Calculated properties

Within r²SCAN+rVV10, Cs5H6K in C2/m is found to have a field gradient Vzz (K) of -0.141 ×10²¹ V/m², a field gradient's asymmetry (K) of 0.52, a quadrupole coupling size (K) of 0.206 MHz and a highest NQR line (K) of 0.108 MHz. Within r²SCAN+rVV10, AgAlP2S6 in C2 (temperature: 300 K) is found to have a lattice thermal conductivity within one 100 nm grain (a) of 1.4 W/(m K), a lattice thermal conductivity within one 100 nm grain (b) of 1.3 W/(m K) and a lattice thermal conductivity within one 100 nm grain (c) of 0.43 W/(m K). Ca2FeO6Sb in P2_1/c was studied in HSE06, where its calculated band gap equals 3.5 eV. Within HSE06 with spin–orbit coupling, electrons in C5Ca4Ni3 in C2/m is found to have a Seebeck coefficient at 300 K (doping 1e+20 per cm³) of -1 μV/K and a Seebeck coefficient at 300 K (doping 1e+21 per cm³) of -13 μV/K. Within r2SCAN, Ga2Ti2V in P4/mbm is found to have a largest spin moment within a sphere of 2.01 μB and a best other order less best altermagnet of -154 meV per magnetic atom. Within r2SCAN, Ag3Au2La3 in P-62m (remark: metallic, and in good metals electrons carry most of the heat) is found to have a bulk over shear modulus of 3.18, a longitudinal sound speed of 3.22 km/s, a transverse sound speed of 1.52 km/s, a mean sound speed of 1.71 km/s, a Debye temperature of 172 K and a minimum lattice thermal conductivity of 0.40 W/(m K). AgPd3Y4 in Pmm2 was studied in r2SCAN, where its field gradient Vzz (Ag) equals -7.70 ×10²¹ V/m² and its field gradient's asymmetry (Ag) equals 0.58. an alpha-O9P2Zr2(001) slab (terminated by ZrO3 over OP, from the bulk band edges) was studied in r2SCAN, where its surface electron affinity equals 1.8 eV. Within LDA, BMg3N3 in P4/mmm (uniaxial [001] strain of +2.4%) is found to have a calculated smallest direct gap of 0.693 eV. CdLi2Mg in Fm-3m was studied in LAK, where its density of states within about 0.2 eV of the Fermi level equals 0.338 states/eV per atom and its mean Fermi velocity equals 10.47 10⁵ m/s. Bi4O3(BO3)2 in P21/c was studied in r2SCAN, where its elastic constant (C46) equals -0.4 GPa. Within r²SCAN+rVV10, As5Ba8Cl in I-4 is found to have a mean Bader charge (Ba) of 1.27 e, a mean Bader charge (As) of -1.86 e and a mean Bader charge (Cl) of -0.89 e. ilmenite CdO3Sn (under uniaxial strain of +2% in the [11-20] direction, other dimensions fixed) was studied in r2SCAN, where its calculated smallest direct gap equals 1.754 eV. When unstrained CdO3Sn (ilmenite, R-3) is measured, the band gap is 3.07 eV. Within r2SCAN, the (110) surface of UCu4Al8 in I4/mmm (ending in 2 Cu over 2 Al and, on the other side, ending in 2 Al over 2 Al and UCu2) is found to have a mean surface energy of 1.51 J/m² and a mean tensile surface stress averaged over directions of 1.0 N/m. matlockite-type ClOPr was studied in r2SCAN, where its elastic constant (C11) equals 150 GPa, its elastic constant (C12) equals 51.5 GPa, its elastic constant (C13) equals 60.4 GPa, its elastic constant (C33) equals 104 GPa, its elastic constant (C44) equals 32.9 GPa and its elastic constant (C66) equals 58.9 GPa. Within r²SCAN+U+rVV10, As4F18Fe in P2_1/c is found to have a bulk over shear modulus of 1.90, a longitudinal sound speed of 2.98 km/s, a transverse sound speed of 1.65 km/s, a mean sound speed of 1.84 km/s, a Debye temperature of 230 K and a minimum lattice thermal conductivity of 0.61 W/(m K).